## Fe5Ag4 in I4/mmm
r2SCAN results
mean atomic volume: 14.7 Å3/atom

## wurtzite BeSe, As atom occupying a Se lattice site (AsSe), at the chemical potential limit most favorable to the defect
r²SCAN with HSE06 band edges results
remark: further charges may be stable
formation energy (EF = Eg/2): 0.07 eV

## Ru2MnGa in P4/mmm
r2SCAN results
average QTAIM charge of Ru: -0.60 e
average QTAIM charge of Mn: 0.75 e
average QTAIM charge of Ga: 0.46 e

## RbMg3Al8 in P3m1
r2SCAN results
density ρ: 2.14 g/cm^3
formation energy with respect to competing phases: 83 meV atom⁻¹
atomization energy per atom: 2.81 eV per atom
total DOS at the Fermi energy: 0.35 per eV per atom

## LiLaBiH in P4/nmm
r2SCAN results
E(VB) − E(VB−1): 0.34 eV

## Cs2Ce2SeS3 in P3m1
r²SCAN+rVV10 results
energy above hull (E_hull): 2 meV atom⁻¹
atomization energy per atom: 4.87 eV per atom
density ρ: 4.65 g/cm^3

## CsMnZrS3 in Cmcm
r²SCAN+rVV10 results
PDOS(EF) of manganese 3d orbitals per eV per atom of Mn: 0.29
PDOS(EF) of zirconium 4d orbitals per eV per atom of Zr: 0.76
PDOS(EF) of sulfur 3p orbitals per eV per atom of S: 0.049

## Sc2MoGa5 in I4mm
r2SCAN results
principal EFG component Vzz at the Sc site: 3.15 ×10²¹ V/m²
η of the EFG at Sc: 0.73
Sc quadrupolar coupling constant CQ (absolute value): 16.8 MHz
highest ν_NQR(Sc): 3.39 MHz
principal EFG component Vzz at the Mo site: 5.11 ×10²¹ V/m²
η of the EFG at Mo: 0.00

## RbInGa2Br8 in P-3
r²SCAN+rVV10 results
hole effective mass mh* in the (001) plane: 7.4 m0
effective mass of holes in the c direction: 0.76 m0

## BaSr3Zr4O12 in Pm, calculated at 300 K
r2SCAN results
3rd-order/2nd-order force ratio in percent for thermal displacements with classical statistics: 14
percent 4-phonon contribution to τ⁻¹ of heat-carrying phonons: 13
percentage contribution of tunneling to thermal conductivity: 26

## Zr2InN in P6_3/mmc, +1.5% axial strain in the [0001] direction
r2SCAN results
unit-cell parameter a: 3.278 Å
lattice parameter c: 15.12 Å
density ρ: 7.347 g/cm^3
mean nearest-neighbour distance: 2.494 Å
minimum first-shell coordination distance d_min of In: 3.148 Å
longest In–neighbour distance in the first coordination sphere: 3.278 Å
experiment: unstrained Zr2InN (MAX phase, P63/mmc): a = 3.27, c = 14.83 Å; unstrained Zr2InN (P63/mmc): density = 7.53 g/cm³ (theoretical density from lattice parameters)

## HfMnSi in P-62m
r2SCAN results
average QTAIM atomic volume of Hf: 14.2 Å³
average QTAIM atomic volume of Mn: 13.5 Å³
average QTAIM atomic volume of Si: 19.5 Å³

## ZnIn2S4, sheet
r2SCAN results
remark: doubtful
electron affinity χ: 6.53 eV

## Ag4Zn3Al in I4/mmm
r2SCAN results
real relative permittivity (n² − k²) at 633 nm: -15
Im(ε) at 633 nm: 16

## La4ZnAl3 in P4/mmm
r2SCAN results
La–Zn nearest-neighbor distance: 3.26 Å
La–Al nearest-neighbor distance: 3.28 Å

## Mn4Fe3Al in R-3m
r2SCAN results
mean atomic volume: 12.7 Å3/atom

## La3YbO4Se3 in Amm2
r2SCAN results
CBM effective mass: 15.00 m0

## Y2HfRh3 in P-3m1
r2SCAN results
reflectance at 450 nm: 34 %
reflectance at 550 nm: 42 %
reflectance at 633 nm: 49 %
reflectance at 650 nm: 49 %

## (001) Bi3VO7 surface in P-1, outermost layer Bi, subsurface O
r2SCAN results
outward displacement of the outermost Bi atoms relative to the slab centre: -0.36 Å

## Pt9Al2Sb in P4/mmm
r2SCAN results
principal EFG component Vzz at the Al site: -0.20 ×10²¹ V/m²
η of the EFG at Al: 0.00
Al quadrupolar coupling constant CQ (absolute value): 0.700 MHz
highest ν_NQR(Al): 0.210 MHz
principal EFG component Vzz at the Sb site: 6.07 ×10²¹ V/m²
η of the EFG at Sb: 0.00

## MgCl2(0001)/Ge(111) interface, lattice match 2
r²SCAN+rVV10 with HSE06 band edges results
band offset VBM(MgCl2) − VBM(Ge): -4.36 eV
band offset CBM(MgCl2) − CBM(Ge): 1.97 eV

## Ag(111)/hexagonal BN(0001) interface
r²SCAN+rVV10 results
shortest interatomic distance across the interface: 3.36 Å
interfacial dipole shift: 0.904 eV

## La3CuSnS7 in P6_3
r2SCAN results
square root of the c-axis mean-square displacement (MSD) of La at 298 K: 0.103 Å
La RMS displacement ⊥ c at 298 K: 0.088 Å
square root of the c-axis mean-square displacement (MSD) of Cu at 298 K: 0.157 Å
Cu RMS displacement ⊥ c at 298 K: 0.095 Å
square root of the c-axis mean-square displacement (MSD) of Sn at 298 K: 0.081 Å
Sn RMS displacement ⊥ c at 298 K: 0.100 Å

## GeIrS4 in C2/m
r²SCAN+rVV10 results
PDOS(EF) of germanium 4s orbitals per eV per atom of Ge: 0.014
PDOS(EF) of germanium 4p orbitals per eV per atom of Ge: 0.076
PDOS(EF) of iridium 5d orbitals per eV per atom of Ir: 1.46
PDOS(EF) of sulfur 3p orbitals per eV per atom of S: 0.77